Calculated properties

At the GGA-PBEsol level, CaPb₂Br₅Cl (No. 8) shows a conventional cell volume of 581.2 Å³, a number of atoms in the cell of 18 and a volume per atom of 32.29 Å³.

At the vdW-DF2 level, Bi2Te3 (Pnma) shows a conventional cell volume (20 atoms) of 838.4 Å³.

According to vdW-DF2, SrSn₄Se₂S₃ (No. 44) has a conventional cell volume (20 atoms) of 592.6 Å³ and a volume per atom of 29.63 Å³.

At the r²SCAN level, Sc₃CoNi (No. 59) shows a conventional cell volume of 176.8 Å³ and a number of atoms in the cell of 10.

According to r²SCAN, Ra₂NiScPO₃ (No. 129) has a conventional cell volume of 291.7 Å³, a number of atoms in the cell of 16 and a volume per atom of 18.23 Å³.

According to GGA-PBEsol, ScCuAlSn (No. 47) has a conventional cell volume of 69.55 Å³ and a number of atoms in the cell of 4.

According to r²SCAN, Tl₂InTaS₅ (No. 4) has a conventional cell volume of 1758 Å³, a number of atoms in the cell of 72 and a volume per atom of 24.42 Å³.

According to HSE06, Sr3La2O5Te (P4/mmm) has a conventional cell volume of 245.7 Å³ and a number of formula units Z of 1.

According to HSE06+D3, LiCuI2 (I-42d) has a conventional cell volume of 448.3 Å³, a number of atoms in the cell of 16 and a volume per atom of 28.02 Å³.

At the GGA-PBE level, CeRu₃Si₂ (No. 191) shows a conventional cell volume (Z = 1) of 98.34 Å³.

According to GGA-PBE, Nb₅C₃Te₄ (No. 164) has a conventional cell volume (12 atoms) of 231.0 Å³ and a volume per atom of 19.25 Å³.

According to r²SCAN+rVV10, BaAu2As4 (Fddd) has a conventional cell volume (Z = 8) of 1396 Å³ and a volume per atom of 24.92 Å³.

At the r²SCAN level, Ba2NiRuO6 (Fm-3m) shows a conventional cell volume (40 atoms) of 512.4 Å³ and a volume per atom of 12.81 Å³.

According to HSE06, Nb₂V₄N₃ (No. 5) has a conventional cell volume of 201.3 Å³, a number of atoms in the cell of 18 and a volume per atom of 11.18 Å³.

According to HSE06, Li₂CaOTe (No. 123) has a conventional cell volume of 87.08 Å³, a number of atoms in the cell of 5 and a volume per atom of 17.42 Å³.

At the PET-OMat-S (machine-learned potential) level, ordered Mg₀.₅Zn₀.₅S₀.₂₅Se₀.₂₅Te₀.₅ (No. 6) shows a conventional cell volume (8 atoms) of 219.6 Å³ and a volume per atom of 27.45 Å³.